Crystal, Symmetry, Method, Result
monoclinic Sr₂CoRuO₆, No. 12, r2SCAN+U shifted to the HSE06 gap, long-wavelength refractive index 2.58; high-frequency dielectric constant ε∞ 6.64; index of refraction at 589 nm 2.99; optical anisotropy Δn in the long-wavelength limit 0.359; Δn at 589 nm 0.849; direct-transition absorption onset at α = 1 × 10⁴ cm⁻¹ 2.43 eV
trigonal CaPt(PO₄)₂, No. 147, r2SCAN shifted to the HSE06 gap, long-wavelength refractive index 1.94; high-frequency dielectric constant ε∞ 3.76; index of refraction at 589 nm 1.99; optical anisotropy Δn in the long-wavelength limit 0.089; Δn at 589 nm 0.099; V-number 25
C12H12N4O8P2Zn2, P21/c, r2SCAN+rVV10 shifted to the HSE06 gap, long-wavelength refractive index 1.76; high-frequency dielectric constant ε∞ 3.11; index of refraction at 589 nm 1.80; optical anisotropy Δn in the long-wavelength limit 0.296; Δn at 589 nm 0.338; V-number 25
LiAg3TiSe4, P-43m, r2SCAN+rVV10 shifted to the HSE06 gap, long-wavelength refractive index 2.54; high-frequency dielectric constant ε∞ 6.45; index of refraction at 589 nm 2.87; direct-transition absorption onset at α = 1 × 10⁴ cm⁻¹ 2.53 eV; computed energy difference ΔE (absorption onset minus band gap) 0.42 eV; direct-transition absorption onset at α = 10 × 10⁴ cm⁻¹ 2.72 eV
monoclinic KGdGeSe₄, No. 4, r2SCAN+rVV10 shifted to the HSE06 gap, long-wavelength refractive index 2.41; high-frequency dielectric constant ε∞ 5.81; index of refraction at 589 nm 2.59; optical anisotropy Δn in the long-wavelength limit 0.143; Δn at 589 nm 0.202; direct-transition absorption onset at α = 1 × 10⁴ cm⁻¹ 2.75 eV
rhombohedral Fe₅Cr(PO₄)₆, No. 146, r2SCAN+U shifted to the HSE06 gap, long-wavelength refractive index 1.86; high-frequency dielectric constant ε∞ 3.45; index of refraction at 589 nm 1.95; optical anisotropy Δn in the long-wavelength limit 0.056; Δn at 589 nm 0.093; direct-transition absorption onset at α = 1 × 10⁴ cm⁻¹ 2.51 eV